Calculated properties

Calculations on Y2MnPdO6 in P2_1/c with r²SCAN+U yield a vibrational entropy (50 K) of 10 J/(mol K), a vibrational entropy (100 K) of 45 J/(mol K), a vibrational entropy (200 K) of 127 J/(mol K), a vibrational entropy (298 K) of 199 J/(mol K), a vibrational entropy (600 K) of 352 J/(mol K) and a vibrational entropy (1000 K) of 475 J/(mol K).
Calculations on Tb2OS2 in P2_1/c with r²SCAN yield a vibrational entropy (50 K) of 13.5 J/(mol K), a vibrational entropy (100 K) of 44.5 J/(mol K), a vibrational entropy (200 K) of 101.0 J/(mol K), a vibrational entropy (298 K) of 143.0 J/(mol K), a vibrational entropy (600 K) of 224.5 J/(mol K) and a vibrational entropy (1000 K) of 287.0 J/(mol K).
Calculations on dicalcium silicate (Ca2SiO4) in P2_1/c with r²SCAN yield a vibrational entropy (50 K) of 4.9 J/(mol K), a vibrational entropy (100 K) of 25.9 J/(mol K), a vibrational entropy (200 K) of 78.4 J/(mol K), a vibrational entropy (298 K) of 123.9 J/(mol K), a vibrational entropy (600 K) of 224.0 J/(mol K) and a vibrational entropy (1000 K) of 307.3 J/(mol K). In experiments on Ca2SiO4 (P21/c), the standard entropy is 127.6 J/(mol K) (β (larnite), 298.15 K).
With r²SCAN+rVV10, we obtain for CsErZnSe3 in Cmcm a vibrational entropy (50 K) of 43.2 J/(mol K), a vibrational entropy (100 K) of 106.8 J/(mol K), a vibrational entropy (200 K) of 196.2 J/(mol K), a vibrational entropy (298 K) of 252.6 J/(mol K), a vibrational entropy (600 K) of 355.2 J/(mol K) and a vibrational entropy (1000 K) of 431.4 J/(mol K).